Calculated properties

CuInGeSe$_4$ (I$\bar{4}$, #82), carriers: holes
functional: a calculation of masses (PBEsol's bands fitted to HSE06's, with spin-orbit coupling)
mean hole mass in HSE06: 0.80 mₑ
hole mass in HSE06, in the lightest direction: 0.77 mₑ
hole mass in HSE06, in the heaviest direction: 0.82 mₑ
density-of-states mass of the holes in HSE06: 0.94 mₑ
assured density-of-states mass of the holes in HSE06: 0.94 mₑ
complexity factor of the holes in HSE06: 1.3